DFT results

formula & symmetry & functional & bandgap (r2SCAN, SOC not included) [eV] & observed \\
\hline
La(OH)2I & P21/m & r²SCAN & 3.38 & - \\
sodium magnesium oxide Na2Mg2O3 & P21/c & r²SCAN & 3.31 & - \\
La3TiO4Cl5 & Pnma & r²SCAN & 3.95 & - \\
Pb3O4 & P42/mbc & r²SCAN & 1.52 & band gap 2.25 eV (red lead) \\